Calculated properties

Crystal	Symmetry	Case	Functional	Remark	Work function Φ [eV]
IrGe	Pnma	(101) facet, top layer Ge, then Ir2Ge	r²SCAN	-	4.96
Nb2Ir2In	P4/mbm	(100) facet, film thickness 11.5 Å	GGA-PBEsol	-	4.28
EuHg3	P6_3/mmc	(0001) facet, film thickness 10.1 Å	GGA-PBEsol	not the ground state	3.76
WCoP2	P6_3/mmc	(10-10) facet, top layer P, then WCo	r²SCAN	-	5.07